First-principles data

| crystal | space group | theory | result |
|---|---|---|---|
| LuPt2B | P6222 | r2SCAN meta-GGA | DOS(E_F) (with SOC) 0.15 per eV per atom; cohesive energy with SOC 6.22 eV per atom |
| NiAs-type FeSb | - | r2SCAN meta-GGA | DOS(E_F) (with SOC) 0.49 per eV per atom |
| Ca5Ga2Sb | I4/mcm | r2SCAN meta-GGA | DOS(E_F) (with SOC) 0.43 per eV per atom |
| Hf5Si3 | P63/mcm | r2SCAN meta-GGA | DOS(E_F) (with SOC) 0.38 per eV per atom; cohesive energy with SOC 6.30 eV per atom |
| Sr2Sc2Bi2As | I4/mmm | r²SCAN+rVV10 | DOS(E_F) (with SOC) 0.74 per eV per atom |
| Ba4Al3Sn | Pmm2 | r2SCAN meta-GGA | DOS(E_F) (with SOC) 0.56 per eV per atom |
| CoV2Te6 | C2/m | r²SCAN+rVV10 | DOS(E_F) (with SOC) 0.47 per eV per atom |
| Au5Si2Te7 | C2 | r²SCAN+rVV10 | DOS(E_F) (with SOC) 0.31 per eV per atom |
| Li4ZrNbTe2O12 | P1 | r2SCAN meta-GGA | DOS(E_F) (with SOC) 0.12 per eV per atom |
| FePd6Au2 | C2/m | r2SCAN meta-GGA | DOS(E_F) (with SOC) 0.59 per eV per atom |
| LaCo2Sb2 | P4/nmm | r2SCAN meta-GGA | DOS(E_F) (with SOC) 0.61 per eV per atom |
| TiIrCuAl | F-43m | r2SCAN meta-GGA | DOS(E_F) (with SOC) 0.84 per eV per atom; cohesive energy with SOC 5.35 eV per atom |